formula; symmetry; system; method; direction-averaged lattice thermal conductivity κ_lat at 300 K from the HSE06 phonon BTE [W/mK]; lowest directional lattice thermal conductivity at 300 K from the Boltzmann transport equation with HSE06 [W/mK]; ratio of largest to smallest principal lattice thermal conductivity at 300 K from the phonon Boltzmann equation at the HSE06 level; mean relative phonon linewidth at 300 K (BTE, HSE06) [%]; fractional contribution of the wave-like channel to κ_ph at T = 300 K (BTE, HSE06 force constants) [%]
Th₃CrLu₂O₁₂; Cmme; temperature: 300; Boltzmann equation in the hybrid HSE06; 5.84; 2.61; 2.94; 2.59; 12.20